Simulation summary

According to r2SCAN+rVV10, WMo2STe3Se2 (Cm) has a volume per atom of 23.3 Å³/atom.
At the r2SCAN+rVV10 level, Ge2Bi2S5 (R3m, #160) shows a volume per atom of 23.9 Å³/atom.
At the DFT (PBEsol) level, Ag4NiIn3 (P2/m, #10) ((100) plane strained biaxially by +1%) shows a volume per atom of 18.1 Å³/atom.
According to HSE06 hybrid DFT, VCuAs (P4/nmm, #129) has a volume per atom of 14.1 Å³/atom.